Sb<sub>4</sub>Te<sub>3</sub> (space group No. 166), T/K = 300 by r²SCAN+rVV10 (remark: metallic, and in good metals electrons carry most of the heat; the lattice part leaves out scattering by electrons, so may be too high) -> lattice thermal conductivity 1.5 W/m-K, lattice thermal conductivity κ<sub>pure</sub> of isotopically pure material 1.5 W/m-K, κ<sub>L</sub> at 100 nm grain size 1.3 W/m-K, lattice contribution to the thermal diffusivity 1.2 mm²/s, C<sub>V</sub> per unit volume 1.26 MJ/(m³ K), anharmonic phonon line width in % of frequency (heat-capacity-weighted average) 2.5